Crystal	Space group	Case	Method	Result
Pb2O3	Cmcm	-	r2SCAN+rVV10	average Bader volume of Pb 17.1 Å3; average Bader volume of O 13.6 Å3
NaF(100) [Fm-3m]/KBrO3(11-20) [R3m] heterointerface	-	-	r2SCAN+rVV10 with HSE06 band edges	valence band discontinuity ΔE_v (positive if higher in NaF) -1.61 eV; conduction band discontinuity ΔE_c (positive if higher in NaF) 2.44 eV
NaTlS2	R3m, #160	-	PET-MAD-S 1.6 (machine-learned potential)	formation energy -0.69 eV/atom
La12Cr5C15	P-62m	-	r²SCAN	max. atomic-sphere spin moment m_s 0.47 μ_B
CaYRh2	P4/mmm, #123	-	GGA-PBEsol	bulk resistivity at room temperature 4.2 μΩ cm
junction between Ge and MgS, pseudomorphic on In0.1875Al0.1875Ga0.625As(110)	-	-	HSE06+SOC	valence band discontinuity ΔE_v (positive if higher in Ge) 3.26 eV; theoretical bandgap of Ge 0.436 eV; theoretical bandgap of MgS 4.35 eV
MgH2Se2O8(011)	P2_1/c, #14	top layer O (out of HO), then a half-occupied layer of O, Se, H, H (out of HO) and 2 O	r²SCAN	Δz of surface O (positive away from the slab center) -0.48 Å
Al2B3N5	R3m, #160	-1.5% isotropic strain within the (0001) plane	GGA-PBEsol	lowest zone-center optical phonon frequency (negative if imaginary) 129.1 cm-1; average κ_L at 300 K 113.9 W/mK; lattice thermal conductivity κ_⊥ (normal to c) at 300 K 146.6 W/mK; mean phonon thermal conductivity κ_ph at 300 K, excluding phonon-isotope scattering 120.5 W/mK
InS	Pnnm	-	r²SCAN	energy released on O2 uptake 5.67 eV per molecule; gravimetric O2 uptake in the first step 5.4 %
MnFe4B2P	I4/mcm, #140	-	r²SCAN	interband ε_2 at 0.5 eV 59; interband ε_2 at 0.75 eV 44; interband ε_2 at 1 eV 35; interband ε_2 at 1.25 eV 27; interband ε_2 at 1.5 eV 25; interband ε_2 at 2 eV 20
Ga5P3Te3	Pmm2, #25	-	r2SCAN+rVV10	elastic stiffness C44 48.4 GPa; elastic stiffness C55 49.5 GPa; elastic stiffness C66 23.3 GPa
AuAlSeS	R3m	-	at 0 K, r2SCAN	largest clamped electro-optic coefficient 0.62 pm/V; maximum ratio of clamped n³r to the dielectric constant in the field direction 1.12 pm/V; clamped (n³r)_max 11.3 pm/V